## tetragonal MgRh2Sc3 (P4/mmm)
DFT (r2SCAN) results
mean Bader charge (Sc): 1.44 e
mean Bader charge (Rh): -2.07 e

## monoclinic AuBaH2 (P21/c)
DFT (r2SCAN) results
mean Bader charge (Ba): 1.45 e
mean Bader charge (Au): -0.46 e
mean Bader charge (H): -0.50 e

## orthorhombic Ga3Ti2Zn3 (Pmmm)
DFT (r2SCAN) results
mean Bader charge (Ti): 1.21 e
mean Bader charge (Zn): -0.31 e
mean Bader charge (Ga): -0.50 e

## Rb3Tl3GeI8 (R-3m)
r2SCAN+rVV10 results
mean Bader charge (Rb): 0.82 e
mean Bader charge (Tl): 0.60 e
mean Bader charge (Ge): 0.80 e
mean Bader charge (I): -0.63 e

## hexagonal Ag3Au12In (P-6m2)
DFT (r2SCAN) results
mean Bader charge (Ag): 0.29 e
mean Bader charge (Au): -0.15 e
mean Bader charge (In): 0.94 e

## Cs3SbO4 (Pnma)
r2SCAN+rVV10 results
mean Bader charge (Cs): 0.85 e
mean Bader charge (Sb): 2.71 e
mean Bader charge (O): -1.32 e

## orthorhombic Ga9Ir3Y2 (Cmcm)
DFT (r2SCAN) results
mean Bader charge (Y): 1.65 e
mean Bader charge (Ir): -1.54 e
mean Bader charge (Ga): 0.15 e

## V3CrIn2C2 (P3m1)
DFT (r2SCAN) results
mean Bader charge (V): 1.20 e
mean Bader charge (Cr): 1.01 e
mean Bader charge (In): -0.50 e
mean Bader charge (C): -1.80 e

## orthorhombic Au6Pd5Rh (Immm)
DFT (r2SCAN) results
mean Bader charge (Rh): 0.22 e
mean Bader charge (Pd): 0.06 e
mean Bader charge (Au): -0.09 e

## tetragonal GaScZn2 (P4/mmm)
DFT (r2SCAN) results
mean Bader charge (Sc): 1.44 e
mean Bader charge (Zn): -0.38 e
mean Bader charge (Ga): -0.68 e

## monoclinic Ba2S5Sn (P21/c)
r2SCAN+rVV10 results
mean Bader charge (Ba): 1.51 e
mean Bader charge (Sn): 1.54 e
mean Bader charge (S): -0.91 e

## cubic Ba2CrO6Pu (Fm-3m)
r2SCAN+U results
mean Bader charge (Ba): 1.58 e
mean Bader charge (Cr): 1.88 e
mean Bader charge (Pu): 2.53 e
mean Bader charge (O): -1.26 e